DFT results

compound; symmetry; functional; Pu magnetic moment [Bohr magnetons]
RbPuCl₅; C2/c; r2SCAN+U; 3.84